Calculated properties

Task: estimate the SevenNet-0 (machine-learned potential) result for Cd2OSe (R-3m).
Answer: unit-cell volume (hexagonal axes, 12 atoms) 216.2 Å³